Computed values

Q: What does r²SCAN with HSE06 band edges give for C substituting for O in beta-magnesium diphosphate (2c site (0, 0, 0.5), most favorable growth conditions for this defect)?
A: The formation energy with Fermi level at valence band top (charge +1) is 1.92 eV, the formation energy with Fermi level at valence band top (charge 0) is 4.47 eV, the formation energy with Fermi level at valence band top (charge -1) is 7.32 eV and the formation energy with Fermi level at valence band top (charge -2) is 11.79 eV.

Q: What does r2SCAN give for KCd2Zn2P3 (space group R-3m, No. 166)?
A: The electrons per atom (filled shells, K 3p) is 6.0, the band centre from the Fermi level (filled shells, K 3p) is -14.50 eV, the electrons per atom (filled shells, Cd 4d) is 10, the band centre from the Fermi level (filled shells, Cd 4d) is -8.83 eV, the electrons per atom (filled shells, Zn 3d) is 10 and the band centre from the Fermi level (filled shells, Zn 3d) is -7.63 eV.

Task: estimate the r²SCAN+rVV10 result for F-43m NiMnSb(111) on Cmc21 HfGeTe4(010).
Answer: shortest distance across 2.51 Å and interface dipole -0.269 eV

Q: What does r²SCAN+rVV10 give for Y2BC (space group C2/m, No. 12)?
A: The volume is 18.9 Å³ per atom.

Task: estimate the r²SCAN+U result for Li2MnO2F (space group P-1).
Answer: volume 8.9 Å³ per atom

Q: What does HLE16 give for a two-dimensional (2D) nanosheet of AgC4N3 (silver tricyanomethanide) (space group Ima2, No. 46) (number of layers: 2)?
A: The surface ionization energy is 7.74 eV.

Q: What does r2SCAN give for the (111) facet of MnGaGe (space group P4/nmm, No. 129) (GaGe termination above 2 Mn)?
A: The outer atoms move out from slab middle (Ga) is -0.19 Å and the outer atoms move out from slab middle (Ge) is -0.09 Å.

Task: estimate the HISS result for a neutral Te-site vacancy (site 7 of 9) in a sheet of Bi3InSb2Te9 (30-atom supercell).
Answer: electron affinity 4.44 eV

Task: estimate the r²SCAN+U result for BaVO3 (space group P1).
Answer: density 6.02 g/cm³ and energy above competing phases 63 meV/atom

Q: What does SevenNet-0 (machine-learned potential) give for SrMgGa3 (space group I-4m2, No. 119)?
A: The elastic constant C44 is 11.34 GPa, the Poisson's ratio (Hill average) is 0.375, the longitudinal speed of sound in a polycrystal is 3.377 km/s, the transverse speed of sound in a polycrystal is 1.511 km/s and the elastic Debye temperature is 179.5 K.

Task: estimate the r²SCAN+rVV10 result for melt-quenched amorphous Sn0.65Al0.26Mg0.09O1.78 (remark: a learned potential made the glass).
Answer: Cahill-Pohl minimum thermal conductivity at 300 K 1.1 W/(m K), Cahill-Pohl minimum thermal conductivity at high temperature 1.3 W/(m K), longitudinal speed of sound 5.85 km/s and transverse speed of sound 3.11 km/s

Q: What does r²SCAN+rVV10 give for CaIn2Sb2 (space group P63/mmc, No. 194)?
A: The permittivity at 633 nm (ε1) is 22 and the permittivity at 633 nm (ε2) is 9.0.

Q: What does r²SCAN+rVV10 give for Ba3Nb2O8(01-12) deposited on LaCuOSe(102)?
A: The work of separation is 0.904 J/m², the shortest distance across is 2.47 Å and the interface dipole is -1.03 eV.

Q: What does r2SCAN give for Ca2Ag3In5 (space group Cmc21, No. 36)?
A: The calculated band gap is 0.00 eV.

Task: estimate the r²SCAN+rVV10 result for Cu2HgSiTe2Se2 (space group Fmm2) (at 300 K).
Answer: median free path (heat carriers) 10 nm, median speed (heat carriers) 1.5 km/s and median lifetime (heat carriers) 7.4 ps

Task: estimate the r²SCAN with HSE06 band edges result for interstitial O in M'-YTaO4 (space group P2/c) (in the growth that favours it most).
Answer: formation energy with Fermi level at valence band top (charge +1) 1.63 eV, formation energy with Fermi level at valence band top (charge 0) 2.55 eV, formation energy with Fermi level at valence band top (charge -1) 5.36 eV and formation energy with Fermi level at valence band top (charge -2) 7.86 eV

Q: What does r2SCAN give for Zr4Pt2CN (space group P-3m1, No. 164)?
A: The volume is 16.1 Å³ per atom.

Q: What does EAM (force field) give for Co3PtCu4 (space group P2/m, No. 10) (biaxial ε∥ = +0.8%, (001) plane)?
A: The energy relative to the unstrained cell is 0.571 meV/atom and the mean in-plane stress, positive in tension is 0.969 GPa.

Task: estimate the r²SCAN+SOC result for Ge substituting for P (site 5 of 6) in TaNb3AsP3 (space group Cm) (1 in 12) (remark: doubtful: it includes the strain energy of another functional's geometry).
Answer: substitution energy 1.88 eV

Task: estimate the GW (G0W0 from r²SCAN) result for Li3Sc(BO3)2 (space group P21/c, No. 14).
Answer: calculated band gap 8.40 eV

Q: What does r2SCAN give for Hf2ZrZnN (space group Cmcm, No. 63)?
A: The field gradient Vzz (Hf) is 11.3 ×10²¹ V/m², the field gradient's asymmetry (Hf) is 0.05, the quadrupole coupling size (Hf) is 924 MHz, the highest NQR line (Hf) is 198 MHz, the field gradient Vzz (Zr) is 10.4 ×10²¹ V/m² and the field gradient's asymmetry (Zr) is 0.05.

Q: What does LDA give for Ag substituting for Ti in Ti3InN (space group R-3m) (1 in 21) (remark: doubtful: it includes the strain energy of another functional's geometry)?
A: The substitution energy is 2.39 eV.

Task: estimate the r2SCAN result for SrYRu2Si2 (space group P4mm, No. 99).
Answer: wavelength (dip in reflectance) 660 nm and reflectance (dip in reflectance) 38 %

Q: What does HSE06 give for Ta4CoW5 (space group P4/mmm) (on the lattice of Ta4NbW5)?
A: The calculated band gap is 0.00 eV.